HSE06+BSE gives InTlF6 (space group R-3) an Eb^exc of the direct-exciton ground state of 0.891 eV and a refractive index at 589 nm including excitonic effects of 1.724.
r²SCAN with HSE06 band edges predicts that Li on Mg's site in Mg3BN3 (space group P63/mmc) (site 4f at 1/3 2/3 0.12) (remark: further charges may be stable) has a ZPL position for electron capture by a center of charge 0 of 1.39 eV, a lattice relaxation energy for electron capture by the 0 charge state of 0.53 eV, a mean energy of the phonons coupled to electron capture by a center of charge 0 of 75 meV, a Huang–Rhys factor S (lower bound, electron capture, q = 0) of 7.1, a classical energy barrier to non-radiative electron capture by the defect in charge state 0 of 0.35 eV and a peak emission energy Eem for electron capture at charge 0 (if radiative) of 0.86 eV.
r²SCAN shifted to the HSE06 gap with spin–orbit coupling predicts that CaAgBiF6 (space group P4_2nm) has an ordinary refractive index at 589 nm of 1.61 and a RI at 589 nm (along c) of 1.65.
DFT-r2SCAN predicts that Ca2Rh3Ir3B4 (space group P2/m) has a G of 125 GPa, an E-modulus of 317 GPa, a Poisson ratio (ν) of 0.26, a ρ_calc of 10.6 g cm⁻³, a bulk modulus of 224 GPa and a universal anisotropy of 0.10.
DFT-r2SCAN gives Ba2MgIrO6 (space group Fm-3m) a Vzz at the Ba nucleus of 0.64 ×10²¹ V/m², a Ba-site field-gradient asymmetry parameter of 0.00, an abs(CQ) for Ba of 3.66 MHz, a highest Ba NQR frequency of 1.83 MHz, a Vzz at the Mg nucleus of -0.136 ×10²¹ V/m² and a Mg-site field-gradient asymmetry parameter of 0.00.
DFT-r2SCAN gives ScVN2 (space group P6_3/mmc) a closest V–N contact distance of 2.10 Å and a closest Sc–N contact distance of 2.17 Å.
r²SCAN+rVV10 gives CaSn2Sb2 (space group R-3m) a heat of formation of -0.46 eV atom⁻¹.
G0W0@r²SCAN predicts that RbAl7O2N6 (space group Cmc2_1) has a quasi-particle gap from single-shot GW of 5.83 eV.
r²SCAN+rVV10 predicts that Na2SiO2(OH)2·5H2O (space group P2_1) has an upper bound on the polarization switching barrier of 201 meV atom⁻¹, a polar double-well depth (upper bound) of 62.9 meV atom⁻¹ and an excess energy of the non-polar reference phase over the polar crystal of 62.9 meV atom⁻¹.
DFT-r2SCAN gives Ca2CuIrO6 (space group P2_1/c) a log-log slope of magnetic moment versus volume of 0.13 and a bulk modulus of 140 GPa.
DFT-r2SCAN predicts that Sr6BiAl(BO3)6 (space group R-3) has a root-mean-square displacement of Sr along one axis at 0 K of 0.041 Å, a root-mean-square displacement of Bi along one axis at 0 K of 0.031 Å, a root-mean-square displacement of Al along one axis at 0 K of 0.044 Å, a root-mean-square displacement of B along one axis at 0 K of 0.053 Å and a root-mean-square displacement of O along one axis at 0 K of 0.060 Å.
DFT-PBEsol predicts that ScPd5S (space group P4/mmm) has a lowest ω_opt(Γ) (< 0 if imaginary) of 95.40 cm^-1, an e-ph resistivity at 300 K (I ∥ ab) of 47.20 micro-ohm cm, a phonon-limited resistivity along the c axis at 300 K of 39.61 micro-ohm cm, an electron-phonon coupling constant λ of 0.310 and a mean free path le of conduction electrons at 300 K of 5.865 nm.